Simulation summary

compound & symmetry & theory & ε$_∞$ (IPA) & absorption coefficient at 589 nm [per μm] & maximum theoretical power conversion efficiency (PCE) of a solar absorber layer 30 nm thick [%] \\
\hline
LaMoO4 & C2/c & r2SCAN+U with independent particles and r2SCAN+U's gap & 5.22 & 0.15 & 1.2 \\